Simulation summary

1. Bi₃InBa₂ [Pnma]: r2SCAN+rVV10 energy above the ground-state hull 20 meV per atom, E_coh per atom 3.26 eV per atom, N(EF) 0.27 per eV per atom, unrenormalised electronic heat capacity coefficient 3.78 mJ/(mol K²), crystal density 7.63 g/cm^3, formation energy with SOC -0.805 eV per atom
2. PdScB₄ [Pbam]: r2SCAN energy above the ground-state hull 83 meV per atom, E_coh per atom 5.93 eV per atom, N(EF) 0.32 per eV per atom, unrenormalised electronic heat capacity coefficient 4.50 mJ/(mol K²), crystal density 5.53 g/cm^3